Calculated properties

According to r2SCANh, CuZn2GaTe4 in I-42m has a magnetization M of 0.00 Bohr magnetons per atom.

At the r2SCAN+D4 level, NH4IO4 in I41/a shows a magnetization M of 0.00 Bohr magnetons per atom.

At the DFT (PBE) level, K2SO4 in Cmc21 shows a magnetization M of 0.00 Bohr magnetons per atom.

At the r2SCAN meta-GGA level, CsLaSe6 in P4/nbm shows a magnetization M of 0.00 Bohr magnetons per atom.

According to r2SCAN+rVV10, LaCdAsI2 in R3m has a magnetization M of 0.00 Bohr magnetons per atom.

According to r2SCAN meta-GGA, Cs3Ag3P2 in R-3m has a magnetization M of 0.00 Bohr magnetons per atom.

At the r2SCAN+rVV10 level, Na2UO4 in Cmmm shows a magnetization M of 0.00 Bohr magnetons per atom.

At the r2SCAN meta-GGA level, MnFe3N4 in P3m1 shows a magnetization M of 0.00 Bohr magnetons per atom.

At the r2SCAN+rVV10 level, Bi3O3SCl in P4/nmm shows a magnetization M of 0.00 Bohr magnetons per atom.

At the DFT (PBE) level, Re3Se4Cl in P-1 shows a magnetization M of 0.00 Bohr magnetons per atom.

According to r2SCAN meta-GGA, ThTaO3(BO3) in Cmcm has a magnetization M of 0.00 Bohr magnetons per atom.

According to r2SCAN+rVV10, RbCuSc2Se4 in Cmcm has a magnetization M of 0.00 Bohr magnetons per atom.

At the r2SCAN+rVV10 level, RbYbF3 in Pm-3m (remark: the magnetic order is undecided) shows a magnetization M of 0.02 Bohr magnetons per atom.

At the r2SCANh level, Sr2BiScO6 in P21/c shows a magnetization M of 0.00 Bohr magnetons per atom.

According to r2SCAN+rVV10, Th3Si5 in P-62m (remark: the magnetic order is undecided) has a magnetization M of 0.03 Bohr magnetons per atom.

According to r2SCAN+rVV10, IrTe2Cl in P21/c has a magnetization M of 0.00 Bohr magnetons per atom.

At the r2SCAN meta-GGA level, CsNaAg2Te2 in I4/mcm shows a magnetization M of 0.00 Bohr magnetons per atom.

According to r2SCAN meta-GGA, Li5Ti3Ge2B5O20 in C2 has a magnetization M of 0.00 Bohr magnetons per atom.

At the r2SCAN+rVV10 level, V2Os in I4/mmm shows a magnetization M of 0.00 Bohr magnetons per atom.

According to r2SCAN+rVV10, Cs2AgCrCl6 in Fm-3m has a magnetization M of 0.00 Bohr magnetons per atom.

At the DFT (PBE) level, Mg2Pd in Fm-3m shows a magnetization M of 0.00 Bohr magnetons per atom.

At the r2SCAN meta-GGA level, Cs2CuMnF6 in R3m shows a magnetization M of 0.10 Bohr magnetons per atom.

According to r2SCAN+rVV10, GeBr5Cl in P1 has a magnetization M of 0.00 Bohr magnetons per atom.

At the DFT (PBE) level, TaCrCo2As2 in I-42d shows a magnetization M of 0.50 Bohr magnetons per atom.

According to rev-vdW-DF2, ordered In0.5Ga0.5Se in Cm has a magnetization M of 0.00 Bohr magnetons per atom.

According to DFT (PBE), KZr2F9 in P-3m1 has a magnetization M of 0.00 Bohr magnetons per atom.

At the r2SCAN meta-GGA level, HgGa4P4Se in R3m shows a magnetization M of 0.00 Bohr magnetons per atom.

According to DFT (PBE), BaIn2As2 in P63/mmc has a magnetization M of 0.00 Bohr magnetons per atom.

According to r2SCAN+rVV10, Sr8H8I5Br3 in Pm has a magnetization M of 0.00 Bohr magnetons per atom.

According to r2SCAN+rVV10, TlSrBr3 in Cmcm has a magnetization M of 0.00 Bohr magnetons per atom.

At the r2SCAN+rVV10 level, LiSbS2 in Fdd2 shows a magnetization M of 0.00 Bohr magnetons per atom.

At the r2SCAN+rVV10 level, Sr2AlRuO6 in Fm-3m shows a magnetization M of 0.00 Bohr magnetons per atom.